Formula & Space group & Functional & Result \\
\hline
Ru₂SiGe & P2₁ & PBEsol & unit-cell volume 108.0 Å³; number of formula units Z 2 \\
Rb₂CdSnTe₄ (rubidium cadmium tin telluride) & I-42m & r2SCAN+rVV10 & unit-cell volume 573.8 Å³; number of formula units Z 2; volume per atom 35.86 Å³ \\
Ta-Zn-Al compound Ta₂ZnAl & Amm2 & PET-MAD-S 1.6 (machine-learned potential) & unit-cell volume 128.8 Å³; number of formula units Z 2 \\
SbNbSe₄ & C2/m & r2SCAN+D3(BJ) & unit-cell volume 618.3 Å³; number of atoms in the cell 24 \\